Calculated properties

Task: estimate the DFT (r2SCAN) result for tetragonal CaH in No. 129.
Answer: electron–phonon coupling constant times mean square phonon energy in r2SCAN 702 meV² and logarithmic moment ω_log of the Eliashberg spectral function at the r2SCAN level 29.2 meV